DFT results

Crystal & Symmetry & Case & Functional & Remark & Result \\
\hline
Ba2LaSe4Tl & P2/m & - & r2SCAN + spin-orbit coupling & - & valence-band spin-splitting energy 0.00 meV; valence-band spin-splitting coefficient α 0.00 eV Å; spin splitting ΔCB 0.00 meV; coefficient α of the linear-in-k spin splitting in the conduction band 0.00 eV Å \\
Sr2TaN3 & C2/c & electrons & r2SCAN + spin-orbit coupling & - & largest ratio of power factor to scattering time at 300 K 13 ×10¹⁰ W/(m K² s); largest ratio of power factor to scattering time at 600 K 24 ×10¹⁰ W/(m K² s); largest ratio of power factor to scattering time at 900 K 32 ×10¹⁰ W/(m K² s) \\
LaSiSr2 & Cmcm & - & r2SCAN & the magnetic order is undecided & magnetic moment 0.14 μ_B/atom \\
Li2GeSe2Te & Imm2 & +3% biaxial strain in the (001) plane, other dimensions held & PBEsol & - & calculated minimum direct band gap 0.964 eV \\